SrFeRhP2 in I-4m2 by r²SCAN => E above hull 45 meV per atom, atomization energy per atom 4.64 eV atom⁻¹, Fermi-level density of states 0.82 per eV per atom, unenhanced Sommerfeld coefficient γ 9.70 mJ/(mol K²), density 5.65 g/cc
Mg2FeNbO6 in R3 by r²SCAN+U => vibrational entropy S_vib at T = 50 K 4 J/(mol K), vibrational entropy S_vib at T = 100 K 27 J/(mol K), vibrational entropy S_vib at T = 200 K 96 J/(mol K), vibrational entropy S_vib at T = 298 K 162 J/(mol K), vibrational entropy S_vib at T = 600 K 310 J/(mol K), vibrational entropy S_vib at T = 1000 K 431 J/(mol K)
HfCoAs in Pnma by r²SCAN => E above hull 46 meV per atom, atomization energy per atom 5.42 eV atom⁻¹, Fermi-level density of states 0.10 per eV per atom, unenhanced Sommerfeld coefficient γ 0.75 mJ/(mol K²), density 11.81 g/cc, energy of formation including the spin-orbit interaction -0.771 eV atom⁻¹
TaMoFe4 in P-3m1, (10-10) facet, thickness t = 4.0 Å by PBEsol+DMFT => electronic specific-heat coefficient γ 74.94 mJ/(mol K²)
B1 HfN by r²SCAN => ΔSC 2.1 meV, relative variation of the superconducting energy gap Δ 51 %, London penetration depth λL 30 nm, coherence length 57 nm, Sommerfeld constant γ including the electron-phonon factor (1 + λ) 2.7 mJ/(K² mol of formula units), D(EF) including both spins 0.30 per eV per atom [measured: Sommerfeld coefficient = 2.72 mJ/(mol K²) (nearly stoichiometric composition)]
TiO2(B) (TiO2) by r²SCAN => constant-volume heat capacity at 50 K 4.8 J/(mol K), constant-volume heat capacity at 100 K 18.9 J/(mol K), constant-volume heat capacity at 200 K 42.3 J/(mol K), constant-volume heat capacity at 298 K 54.9 J/(mol K), constant-volume heat capacity at 600 K 68.4 J/(mol K), constant-volume heat capacity at 1000 K 72.3 J/(mol K) [measured: TiO2 (phase not stated): heat capacity = 56.7 J/(mol K) (polymorph not distinguished)]
V2O5 in Cc by r²SCAN => vibrational entropy S_vib at T = 100 K 37.1 J/(mol K), vibrational entropy S_vib at T = 200 K 90.3 J/(mol K), vibrational entropy S_vib at T = 298 K 135.1 J/(mol K), vibrational entropy S_vib at T = 600 K 235.2 J/(mol K), vibrational entropy S_vib at T = 1000 K 318.5 J/(mol K) [measured: V2O5 (Pmmn): standard entropy = 132 J/(mol K) (298 K)]
AgBi5Se8 in F-43m by r²SCAN+rVV10 => constant-volume heat capacity at 50 K 195 J/(mol K), constant-volume heat capacity at 100 K 291 J/(mol K), constant-volume heat capacity at 200 K 332 J/(mol K), constant-volume heat capacity at 298 K 342 J/(mol K), constant-volume heat capacity at 600 K 347 J/(mol K), constant-volume heat capacity at 1000 K 349 J/(mol K)
Zn3Ga2Al3 in Cmcm by r²SCAN => E above hull 100 meV per atom, atomization energy per atom 2.51 eV atom⁻¹, Fermi-level density of states 0.32 per eV per atom, unenhanced Sommerfeld coefficient γ 6.08 mJ/(mol K²), density 5.16 g/cc
Nb4N5 in I4/m by PBEsol+DMFT => electronic specific-heat coefficient γ 4.410 mJ/(mol K²)
V2MnCo in P4/mmm by r²SCAN => E above hull 60 meV per atom, atomization energy per atom 4.46 eV atom⁻¹, Fermi-level density of states 0.46 per eV per atom, unenhanced Sommerfeld coefficient γ 4.36 mJ/(mol K²), density 7.52 g/cc
AcScMgGe2 in I-4m2 by r²SCAN => E above hull 13 meV per atom, atomization energy per atom 4.18 eV atom⁻¹, Fermi-level density of states 0.23 per eV per atom, unenhanced Sommerfeld coefficient γ 2.75 mJ/(mol K²), density 6.08 g/cc, energy of formation including the spin-orbit interaction -0.773 eV atom⁻¹
Mg8ZnAl2 in Immm by r²SCAN => E above hull 45 meV per atom, atomization energy per atom 2.02 eV atom⁻¹, Fermi-level density of states 0.34 per eV per atom, unenhanced Sommerfeld coefficient γ 8.7 mJ/(mol K²), density 2.29 g/cc
Rb3Cu2Cl7 in Ccce by r²SCAN+rVV10 => vibrational entropy S_vib at T = 50 K 78 J/(mol K), vibrational entropy S_vib at T = 100 K 200 J/(mol K), vibrational entropy S_vib at T = 200 K 373 J/(mol K), vibrational entropy S_vib at T = 298 K 485 J/(mol K), vibrational entropy S_vib at T = 600 K 690 J/(mol K), vibrational entropy S_vib at T = 1000 K 841 J/(mol K)
thiospinel CuIr2S4 in Fd-3m by r²SCAN => vibrational entropy S_vib at T = 50 K 16.8 J/(mol K), vibrational entropy S_vib at T = 100 K 56.0 J/(mol K), vibrational entropy S_vib at T = 200 K 132.3 J/(mol K), vibrational entropy S_vib at T = 298 K 191.1 J/(mol K), vibrational entropy S_vib at T = 600 K 305.2 J/(mol K), vibrational entropy S_vib at T = 1000 K 392.7 J/(mol K)
KBa2P in R3m by r²SCAN+rVV10 => E above hull 30 meV per atom, atomization energy per atom 2.99 eV atom⁻¹, Fermi-level density of states 0.48 per eV per atom, unenhanced Sommerfeld coefficient γ 4.52 mJ/(mol K²), density 2.59 g/cc
MgPtTaO6 in P42nm by r²SCAN => constant-volume heat capacity at 50 K 22.5 J/(mol K), constant-volume heat capacity at 100 K 62.1 J/(mol K), constant-volume heat capacity at 200 K 129.6 J/(mol K), constant-volume heat capacity at 298 K 168.3 J/(mol K), constant-volume heat capacity at 600 K 207.0 J/(mol K), constant-volume heat capacity at 1000 K 217.8 J/(mol K)
Y2Ni2IBr in P3m1 by r²SCAN+rVV10 => E above hull 3 meV per atom, atomization energy per atom 4.65 eV atom⁻¹, Fermi-level density of states 0.61 per eV per atom, unenhanced Sommerfeld coefficient γ 8.64 mJ/(mol K²), density 5.55 g/cc, energy of formation including the spin-orbit interaction -1.071 eV atom⁻¹
Ti5TaRu6 in Immm by r²SCAN => E above hull 0.0 meV per atom, atomization energy per atom 6.54 eV atom⁻¹, Fermi-level density of states 0.24 per eV per atom, unenhanced Sommerfeld coefficient γ 6.8 mJ/(mol K²), density 9.71 g/cc, energy of formation including the spin-orbit interaction -0.779 eV atom⁻¹
NbVSn4 in I4/mcm by r²SCAN => E above hull 90 meV per atom, atomization energy per atom 4.03 eV atom⁻¹, Fermi-level density of states 0.40 per eV per atom, unenhanced Sommerfeld coefficient γ 5.64 mJ/(mol K²), density 7.80 g/cc, energy of formation including the spin-orbit interaction -0.008 eV atom⁻¹
Zr2VFe3 in R-3m, at p = 16 GPa by PBEsol+DMFT => electronic specific-heat coefficient γ 37.266 mJ/(mol K²)
anti-Th3P4-type Y4Sb3 by r²SCAN+rVV10 => E above hull 34 meV per atom, atomization energy per atom 4.89 eV atom⁻¹, Fermi-level density of states 0.62 per eV per atom, unenhanced Sommerfeld coefficient γ 10.22 mJ/(mol K²), density 6.17 g/cc, energy of formation including the spin-orbit interaction -1.207 eV atom⁻¹
LaRu3B2 in P6/mmm by r²SCAN => constant-volume heat capacity at 50 K 34.8 J/(mol K), constant-volume heat capacity at 100 K 73.2 J/(mol K), constant-volume heat capacity at 200 K 111.6 J/(mol K), constant-volume heat capacity at 298 K 128.4 J/(mol K), constant-volume heat capacity at 600 K 143.4 J/(mol K), constant-volume heat capacity at 1000 K 147.6 J/(mol K)
Mg6NiIn3 in Pnnm by r²SCAN => E above hull 95 meV per atom, atomization energy per atom 2.27 eV atom⁻¹, Fermi-level density of states 0.36 per eV per atom, unenhanced Sommerfeld coefficient γ 8.5 mJ/(mol K²), density 4.23 g/cc